{"compound": "trigonal Al2Ga6N7P", "space_group": "P3m1, trigonal", "system": "point defect V(N)^{×} (site 4 of 7), 48-atom supercell, referenced to the pure elements", "method": "r2SCAN", "defect formation enthalpy ΔH_f [eV]": 4.16}
{"compound": "Gd2Mo3O12", "space_group": "C2/c", "system": "neutral Mo vacancy, site 4e at 0 0.88 0.25, Mo-rich", "method": "r2SCAN", "defect formation enthalpy ΔH_f [eV]": 11.47}